Computed values

| compound | symmetry | system | method | remark | result |
|---|---|---|---|---|---|
| Sr2CaBN3 | P4/mmm | - | DFT-r2SCAN | - | max. phonon frequency 1754 1/cm; highest LO phonon frequency at Γ 1753 1/cm; mean vibrational frequency 359 1/cm; Debye temperature ΘD based on the mean phonon frequency ⟨ω⟩ 689 K; maximum phonon gap width Δω_max 632 1/cm; vibrational zero-point energy 66.8 meV/atom |
| Ba3SrNb2O9 | P63/m | (10-14) surface, ending in 2 O over O | DFT-r2SCAN | - | surface energy 0.76 J m⁻² |
| CClF3 | Cmc21 | - | r2SCAN+D4 | - | ρ_calc 2.18 g/cc; energy relative to competing phases 18 meV/atom |
| LaPd₂SnAs | P4/nmm | - | DFT-r2SCAN | - | Sn 5s PDOS per atom integrated over occupied states 1.4; tin 5s band centre (filled states only, Fermi level at zero) -7.68 eV; Sn 5p PDOS per atom integrated over occupied states 2.8; tin 5p band centre (filled states only, Fermi level at zero) -2.67 eV; As 4s PDOS per atom integrated over occupied states 1.6; arsenic 4s band centre (filled states only, Fermi level at zero) -11.21 eV |
| BaMgTl | P4/nmm | - | DFT-r2SCAN | - | absorptive part of the interband relative permittivity at 0.5 eV 24; absorptive part of the interband relative permittivity at 0.75 eV 24; absorptive part of the interband relative permittivity at 1 eV 12; absorptive part of the interband relative permittivity at 1.25 eV 18; absorptive part of the interband relative permittivity at 1.5 eV 24; absorptive part of the interband relative permittivity at 2 eV 14 |
| Li₈N₂Se | I4₁md | hole carriers | HSE06 + SOC | - | Seebeck coefficient (1e+18 cm⁻³ doping, 900 K) 854 μV/K; Seebeck coefficient (1e+19 cm⁻³ doping, 900 K) 656 μV/K; Seebeck coefficient (1e+20 cm⁻³ doping, 900 K) 457 μV/K; Seebeck coefficient (1e+21 cm⁻³ doping, 900 K) 258 μV/K |
| C₄H₆Cl₁₀Si₄ | P-1 | at 2 GPa | HSE06+D3(BJ) | - | theoretical E_gap 6.35 eV |
| Cr₂O₃ | R-3c | - | BLYP | without LO-TO splitting | ω_max(Γ) 599 1/cm |
| CsNa₂VO₄ | I-42m | - | DFT-r2SCAN | - | unsigned quadrupole coupling constant (QCC) of Na 4.01 MHz; highest-frequency Na NQR line 2.01 MHz; EFG Vzz (V) -1.69 ×10²¹ V/m²; electric field gradient asymmetry η at the vanadium nucleus 0.00; unsigned quadrupole coupling constant (QCC) of V 2.12 MHz; highest-frequency V NQR line 0.455 MHz |
| C₄H₄O₄Pb | P2₁/c | - | r2SCAN+rVV10 | - | m*e (∥ layers) 1.0 m_0; electron effective mass for density of states calculations 2.6 m_0; effective density of states for electrons at T = 300 K 1e+20 per cm³; energy separation to the next conduction band 0.18 eV; hole effective mass mh* 3.3 m_0; effective hole mass in the layer plane 3.2 m_0 |
| Ag (100)/TlF₃ (010) Schottky contact | - | - | r2SCAN+rVV10 with HSE06 band edges | this method failed a lab check: a barrier's change between two metals on one substrate | barrier height ΦBn -0.895 eV; barrier height ΦBp 4.13 eV |
| PrRu₃B₂ | P6/mmm | - | DFT-r2SCAN | - | B0 227 GPa |